r2SCAN+rVV10 with HSE06 band edges run on orthorhombic germanous oxide (GeO) in Pca21, Ge-site Ni (Ni_Ge) finished: number of unpaired electrons in the 0 charge state = 2, number of unpaired electrons in the -1 charge state = 1, number of unpaired electrons in the -2 charge state = 0.00
r2SCAN with HSE06 band edges run on orthorhombic Dy2OS2 in Pnma, S-site N (N_S), crystallographic site 4c, frac. coords. [0.4, 0.25, 0.01] (remark: further charges may be stable) finished: number of unpaired electrons in the 0 charge state = 1, number of unpaired electrons in the -1 charge state = 0.00
r2SCAN with HSE06 band edges run on monoclinic Y4Ga2O9 in P21/c, O-site N (N_O), site multiplicity 4, Wyckoff letter e, coordinates 0.32 0.73 0.39 finished: number of unpaired electrons in the +3 charge state = 0.00, number of unpaired electrons in the +2 charge state = 1, number of unpaired electrons in the +1 charge state = 0.00, number of unpaired electrons in the 0 charge state = 1, number of unpaired electrons in the -1 charge state = 0.00
r2SCAN with HSE06 band edges run on rhombohedral ZnInPS in R3m, P vacancy (V_P) (remark: further charges may be stable) finished: number of unpaired electrons in the +1 charge state = 0.00, number of unpaired electrons in the 0 charge state = 1, number of unpaired electrons in the -1 charge state = 0.00
r2SCAN+rVV10 with HSE06 band edges run on Ga3AlSb4 in P-43m, Al vacancy (remark: further charges may be stable) finished: number of unpaired electrons in the -1 charge state = 2, number of unpaired electrons in the -2 charge state = 1, number of unpaired electrons in the -3 charge state = 0.00
r2SCAN with HSE06 band edges run on Ag4CdSi2S7 in Cc, Si vacancy, site 4a at 0.14 0.19 0.72 finished: number of unpaired electrons in the +2 charge state = 0.00, number of unpaired electrons in the +1 charge state = 1, number of unpaired electrons in the 0 charge state = 0.00, number of unpaired electrons in the -1 charge state = 1, number of unpaired electrons in the -2 charge state = 0.00, number of unpaired electrons in the -4 charge state = 0.00
r2SCAN with HSE06 band edges run on monoclinic lanthanum monosilicate (La2SiO5) in C2/c, O-site N (N_O), 8f lattice site located at 0.12, 0.22, 0.31 finished: number of unpaired electrons in the +1 charge state = 2, number of unpaired electrons in the 0 charge state = 1, number of unpaired electrons in the -1 charge state = 0.00
r2SCAN with HSE06 band edges run on tetragonal La4Si2O7Se3 in I41/amd, O-site N (N_O), site multiplicity 8, Wyckoff letter e, coordinates 0 0.25 0.14 finished: number of unpaired electrons in the +1 charge state = 0.00, number of unpaired electrons in the 0 charge state = 1, number of unpaired electrons in the -1 charge state = 0.00